Simulation summary

Crystal  Symmetry  System  Theory  Remark  γ<sub>surf</sub> [J/m2]
LaCuTe2  P21/c  (11-1) surface  r2SCAN+rVV10  -  0.47
cubic Ge<sub>3</sub>Sb<sub>4</sub>O<sub>12</sub>  I-43d  (100) facet, terminated by a half layer of Ge over 2 O  DFT (r2SCAN)  -  0.93
rhombohedral ordered In<sub>0.25</sub>Al<sub>0.75</sub>P<sub>0.75</sub>Sb<sub>0.25</sub>  R3m  (11-20) facet, d<sub>slab</sub> = 6.1 Å  DFT (LDA)  doubtful: it includes the strain energy of another functional's geometry  0.86
rhombohedral CuCoS<sub>2</sub>  R-3m  (11-20) facet, d<sub>slab</sub> = 5.0 Å  hybrid DFT (HSE06)  doubtful: it includes the strain energy of another functional's geometry  0.95
monoclinic Cu<sub>2</sub>MnSnO<sub>4</sub>  P2/m  (010) facet  DFT (r2SCAN)  may be polar  0.65
TmRh₃C(110) slab  Pm3̄m  top layer half a layer of Rh, then TmRhC  DFT (r2SCAN)  -  2.09
tetragonal RhSn<sub>2</sub>  I4/mcm  (101) facet, d<sub>slab</sub> = 10.6 Å  HISS  doubtful: it includes the strain energy of another functional's geometry  0.94
orthorhombic Zn<sub>2</sub>ZrGe<sub>2</sub>  Cmcm  (110) facet, d<sub>slab</sub> = 11.2 Å  DFT-PBEsol  -  1.43
TaW2B  Cmcm  (023) surface  DFT (r2SCAN)  -  3.55
monoclinic Ag<sub>3</sub>Se<sub>4</sub>Cl  C2  (100) facet  DFT (r2SCAN)  -  0.12
tetragonal MnAl<sub>2</sub>Te<sub>4</sub>  I-42m  (101) facet, terminated by Te over Al  r2SCAN+rVV10  -  0.53
YRh2Ge2  I4/mmm  (104) surface  DFT-PBEsol  -  1.48
tetragonal platinum monoboride  I4/mmm  (100) facet, d<sub>slab</sub> = 7.6 Å  DFT-PBEsol  -  2.25
orthorhombic Ni<sub>8</sub>ZnSi<sub>2</sub>  Immm  (121) facet, NSP calculation  DFT (r2SCAN)  -  2.22
tetragonal Ti<sub>3</sub>Cu<sub>4</sub>  I4/mmm  (112) facet  DFT (r2SCAN)  -  2.04
Y12Ni6Pb  Im-3  (100) surface, ending in Ni over 4 Y and Y4Ni4Pb  DFT (r2SCAN)  -  1.23
orthorhombic Nd<sub>2</sub>NCl<sub>3</sub>  Pbcn  (100) facet, terminated by Cl over Nd  DFT (r2SCAN)  -  0.35
monoclinic In<sub>5</sub>Bi<sub>2</sub>Te  Cm  (111) facet  RPBE  -  0.17
orthorhombic BaTeS<sub>3</sub>  Pnma  (100) facet, terminated by Te over 3 S  r2SCAN+rVV10  -  0.39
trigonal Ca<sub>9</sub>Sn<sub>3</sub>N<sub>2</sub>  P-3m1  (10-10) facet, terminated by a half layer of CaSn over 2 Ca  DFT (r2SCAN)  -  0.77
orthorhombic zirconium diarsenide  Pnnm  (100) facet  DFT (r2SCAN)  -  1.03
orthorhombic CaAg<sub>10</sub>Al<sub>2</sub>  Fmmm  (012) facet  DFT (r2SCAN)  -  1.02
hexagonal CoAl<sub>3</sub>  P6<sub>3</sub>/mmc  (0001) facet, d<sub>slab</sub> = 11.2 Å  PET-OMat-S (machine-learned potential)  -  1.29
monoclinic Fe<sub>5</sub>B<sub>2</sub>  C2/c  (110) facet  DFT (r2SCAN)  -  2.67
triclinic Li<sub>2</sub>Mo<sub>3</sub>S<sub>4</sub>  P1  (010) facet  r2SCAN+rVV10  -  0.72
CdSiP2  I-42d  (001) surface, ending in half a plane of P over CdSi  DFT (r2SCAN)  -  1.10
orthorhombic ordered Ba<sub>0.5</sub>Ca<sub>0.5</sub>Ga<sub>2</sub>O<sub>4</sub>  Imm2  (110) facet, terminated by a half layer of Ba over GaO  DFT (r2SCAN)  -  1.44
rhombohedral TiNb<sub>3</sub>O<sub>6</sub>  R-3  (10-11) facet  r2SCAN+U  -  0.92
monoclinic Pt<sub>8</sub>PdCu<sub>2</sub>  C2/m  (100) facet, d<sub>slab</sub> = 13.4 Å  HISS  doubtful: it includes the strain energy of another functional's geometry  2.00
cubic Ba<sub>2</sub>TiGeO<sub>6</sub>  Fm-3m  (311) facet  DFT (r2SCAN)  -  0.85
tetragonal AgCuAl<sub>2</sub>Se<sub>4</sub>  I-42m  (100) facet, d<sub>slab</sub> = 11.2 Å  hybrid DFT (HSE06)  -  0.90
Ti4N5  C2/m  (201) surface  DFT (r2SCAN)  -  1.13